r2SCAN+D3(BJ) predicts that diphosphorus trisulfide [P1̄, triclinic] (on the lattice of As2S3) has a theoretical electronic band gap of 2.08 eV.
r2SCAN meta-GGA predicts that VIr3 [Pm-3m] (at 300 K) has a phonon frequency at which cumulative κ_lat reaches 50% of the total of 124 cm-1 and a phonon frequency at which cumulative κ_lat reaches 90% of the total of 199 cm-1.
r2SCAN+D3(BJ) gives C₁₀H₄Cl₄N₂O₂ [C2/c, monoclinic] (at 3 GPa) a lowest Γ-point phonon frequency excluding acoustic modes (imaginary reported as negative) of 31.88 cm-1.
r2SCAN+SOC predicts that marcasite-type osmium ditelluride (remark: The undoped crystal's own electrons and holes change the coefficient by 10 μV/K or more up to 10¹⁹ per cm³ at 900 K, and the second set's often at heavier doping and lower temperature too. Those values hang on the gap, and on giving electrons and holes the same relaxation time. r2SCAN usually makes a gap too narrow. HSE06 gives these bands a gap of 1.07 eV) has a Seebeck coefficient S (undoped, DOS scattering, 600 K) of -220 μV K⁻¹ and a Seebeck coefficient S (undoped, DOS scattering, 900 K) of -205 μV K⁻¹.
r2SCAN meta-GGA gives B₂NP [I4̄2d, tetragonal] (remark: doubtful) a κL (⊥ c, 300 K) of 179.0 W/m·K.
r2SCAN meta-GGA gives TiMn₂Pt₃ [Cmmm, orthorhombic] a DOS at EF of 0.47 per eV per atom.
r2SCAN meta-GGA predicts that Y₂Ir₃AlSi₄ [P4̄m2, tetragonal] (remark: metallic, and in good metals electrons carry most of the heat) has a Pugh's ratio B/G of 3.33, a longitudinal acoustic velocity of 5.14 km/s, a transverse sound velocity of 2.38 km/s, an average sound velocity of 2.68 km/s, a Debye temp. of 312 K and an amorphous limit of the lattice thermal conductivity of 0.84 W/m·K.
r2SCAN meta-GGA predicts that Ca₈Pd₅Au [I4̄, tetragonal] has a theoretical electronic band gap of 0.00 eV.
PBEsol+DMFT at 600 K with U = 6 eV and a fixed double counting predicts that BaTi₂Bi₂ [I4/mmm, tetragonal] (u: 6.0, double counting: fixed, bands: pbesol, kelvin: 600) has a magnetic-ion share of the DMFT DOS at the gap edge where that share is smaller (0 if gapless or if a wide band sets the gap) of 0.00 %.
HSE06 hybrid DFT predicts that dimagnesium carbide [Fm3̄m, cubic] has a theoretical Eg (direct) of 2.31 eV and a theoretical SOC-corrected band gap of 1.40 eV.
r2SCAN with HSE06 band edges predicts that a substitutional strontium impurity at the potassium site in potassium uranate [I4/mmm, tetragonal] (in the growth that favours it most) has a defect formation energy with EF halfway between the VBM and CBM of -0.47 eV.
r2SCAN meta-GGA predicts that high-pressure clinoenstatite (magnesium metasilicate) [C2/c, monoclinic] (-2.25% biaxial strain in the (001) plane) has a strain energy Es of 8.277 meV atom⁻¹ and a direction-averaged in-plane stress σip (positive for tension) of -6.180 GPa.